Within HSE06, Ni migration by the interstitial mechanism in MgO (rock-salt, charge +2, unpaired electrons: 2) (remark: this method missed its lab check) is found to have an E$_{mig}$ for diffusion in three dimensions of 0.29 eV.
Within r2SCAN, TiMoIr₆ (P4/mmm) is found to have a mean atomic volume of 14 Å³ per atom.
Within r2SCAN, the Al–N complex (Al$_{\mathrm{B}}$–N$_{\mathrm{B}}$) in hexagonal BN is found to have an ε(2+/+) − E$_v$ of 0.26 eV and an ε(+/0) − E$_v$ of 1.73 eV.
Ca$_6$TiO$_8$ (Fm-3m) was studied in r2SCAN, where its mean atomic volume equals 14 Å³ per atom.
Within r2SCAN+rVV10, AgGe$_2$AsSe$_6$ (C2/c) is found to have a theoretical lowest direct bandgap of 1.13 eV.
Nb$_2$Ni$_3$Ir$_3$ (Pmmm) was studied in r2SCAN, where its avg. Bader vol. (Nb) equals 11.6 Å3, its avg. Bader vol. (Ni) equals 11.2 Å3 and its avg. Bader vol. (Ir) equals 17.2 Å3.
ZnP4 (P41212) was studied in r2SCAN, where its effective mass of electrons in the (001) plane equals 1.3 mₑ and its effective electron mass in the c direction equals 2.1 mₑ.
W2RuPt (P4/mmm) was studied in HSE06, where its softest optical mode frequency at q = 0 (negative if unstable) equals 107.8 cm^-1.
Within r2SCAN+rVV10, BaSrCa$_2$Sb$_2$O (I4mm) (temp. 600 K) is found to have a frequency below which phonons contribute 50% of κ$_L$ of 46 cm^-1 and a frequency below which phonons contribute 90% of κ$_L$ of 159 cm^-1.
CaLa$_2$Y$_3$Te$_6$ (C2/m) was studied in r2SCAN+rVV10, where its plasma frequency equals 3.32 eV, its r.m.s. Fermi speed equals 4.92 ×10⁵ m/s, its ρλ equals 23.7 ×10⁻¹⁶ Ω m², its ħω_p,min equals 2.51 eV, its max. plasma freq. equals 3.93 eV and its resistivity scaling figure of merit ρλ for the best axis equals 18.0 ×10⁻¹⁶ Ω m².
A neutral Zn vacancy in Sc2AuZn (Fm-3m) was studied in r2SCAN, where its change in net magnetic moment per vacancy equals 0.00 μ_B.
Zn$_2$Sn$_2$SbP$_3$ (C2) was studied in r2SCAN+rVV10 shifted to the HSE06 gap, where its theoretical E$_{onset}$ − E$_g$ equals 0.14 eV, its direct absorption onset at α = 10 μm⁻¹ equals 2.14 eV, its direct absorption coefficient at 589 nm equals 8.8 per μm and its photovoltaic efficiency limit of a 0.5 μm film from direct optical transitions equals 28.1 %.
Within r2SCAN, Ag$_2$ZnGa$_6$ (C2/m) is found to have a formation energy from the elements of 0.1 eV per atom.
F-43m GaAs(110) on I-4 BAsO4(100) was studied in r2SCAN+rVV10, where its W$_{sep}$ equals 0.13 J m⁻², its d$_{min}$ (film–substrate) equals 2.27 angstrom and its interface dipole barrier equals 0.09 eV.
In experiments on unstrained CdSiP2 (I-42d), the smallest direct gap is 2.65 eV (298 K). In experiments on unstrained CdSiP2 (chalcopyrite, I-42d), the hole mass is 0.7 m_e. Within HSE06, CdSiP2 (I-42d) (-1.5% biaxial strain in the (001) plane) is found to have a theoretical lowest direct bandgap of 2.172 eV, a hole effective mass (harmonic mean over directions) of 0.326 mₑ, an E(ε) − E(0) of 3.368 meV atom⁻¹ and an average in-plane stress (σ$_{xx}$ + σ$_{yy}$)/2 (tensile > 0) of -1.724 GPa.
Pd$_7$Cd (Fm-3m) was studied in HSE06, where its softest optical mode frequency at q = 0 (negative if unstable) equals 91.34 cm^-1.